DFT results

* MgIr5 (R32): r²SCAN N_5d(EF) of Ir in states/(eV·Ir atom) 1.31
* Sc3ZrPt2 (Pmc21): r²SCAN N_3d(EF) of Sc in states/(eV·Sc atom) 0.87, N_4d(EF) of Zr in states/(eV·Zr atom) 1.02, N_5d(EF) of Pt in states/(eV·Pt atom) 0.14
* MnRu4Al3 (P4/mmm): r²SCAN N_3d(EF) of Mn in states/(eV·Mn atom) 0.23, N_4d(EF) of Ru in states/(eV·Ru atom) 0.86, N_3p(EF) of Al in states/(eV·Al atom) 0.12
* LiMgPtSb (F-43m): r²SCAN N_5d(EF) of Pt in states/(eV·Pt atom) 0.037, N_5s(EF) of Sb in states/(eV·Sb atom) 0.048, N_5p(EF) of Sb in states/(eV·Sb atom) 0.098
* Y2AuSn (Amm2): r²SCAN N_4d(EF) of Y in states/(eV·Y atom) 0.47, N_5d(EF) of Au in states/(eV·Au atom) 0.047, N_5s(EF) of Sn in states/(eV·Sn atom) 0.006, N_5p(EF) of Sn in states/(eV·Sn atom) 0.12
* Sc2Rh5In (Pbam): r²SCAN N_3d(EF) of Sc in states/(eV·Sc atom) 0.34, N_4d(EF) of Rh in states/(eV·Rh atom) 0.78, N_5s(EF) of In in states/(eV·In atom) 0.040, N_5p(EF) of In in states/(eV·In atom) 0.40
* ScRh2Si3 (I4/mmm): r²SCAN N_3d(EF) of Sc in states/(eV·Sc atom) 0.76, N_4d(EF) of Rh in states/(eV·Rh atom) 0.26, N_3p(EF) of Si in states/(eV·Si atom) 0.26
* BaSr2Zn3 (P4/mmm): r²SCAN N_5d(EF) of Ba in states/(eV·Ba atom) 0.88, N_4d(EF) of Sr in states/(eV·Sr atom) 0.76, N_3d(EF) of Zn in states/(eV·Zn atom) 0.005
* BaAu3Sn (P4/nmm): r²SCAN N_5d(EF) of Ba in states/(eV·Ba atom) 0.72, N_5d(EF) of Au in states/(eV·Au atom) 0.058, N_5s(EF) of Sn in states/(eV·Sn atom) 0.083, N_5p(EF) of Sn in states/(eV·Sn atom) 0.42
* Hf3Al2 (P42/mnm): r²SCAN N_5d(EF) of Hf in states/(eV·Hf atom) 1.25, N_3p(EF) of Al in states/(eV·Al atom) 0.21
* Ca4Au3In (Pmmm): r²SCAN N_3d(EF) of Ca in states/(eV·Ca atom) 0.38, N_5d(EF) of Au in states/(eV·Au atom) 0.039, N_5s(EF) of In in states/(eV·In atom) 0.038, N_5p(EF) of In in states/(eV·In atom) 0.62
* Ba2Pd12Si7 (P-6): r²SCAN N_5d(EF) of Ba in states/(eV·Ba atom) 0.50, N_4d(EF) of Pd in states/(eV·Pd atom) 0.25, N_3p(EF) of Si in states/(eV·Si atom) 0.47
* FeCrN2 (I-42d): r²SCAN N_3d(EF) of Fe in states/(eV·Fe atom) 0.57, N_3d(EF) of Cr in states/(eV·Cr atom) 0.38, N_2p(EF) of N in states/(eV·N atom) 0.058
* Sr3Rh2Zn3 (Pnma): r²SCAN N_4d(EF) of Sr in states/(eV·Sr atom) 0.57, N_4d(EF) of Rh in states/(eV·Rh atom) 0.43, N_3d(EF) of Zn in states/(eV·Zn atom) 0.010
* MgZr6Zn2 (C2/m): r²SCAN N_4d(EF) of Zr in states/(eV·Zr atom) 1.03, N_3d(EF) of Zn in states/(eV·Zn atom) 0.014
* HfCuGa5 (P4/mmm): r²SCAN N_5d(EF) of Hf in states/(eV·Hf atom) 0.46, N_3d(EF) of Cu in states/(eV·Cu atom) 0.11, N_4s(EF) of Ga in states/(eV·Ga atom) 0.091, N_4p(EF) of Ga in states/(eV·Ga atom) 0.20